First-principles data

MgSc5Nb6O24 (P-1), (2-11) surface, on: anion by r2SCAN => anion-site hydrogen adsorption energy ΔE_ads -2.91 eV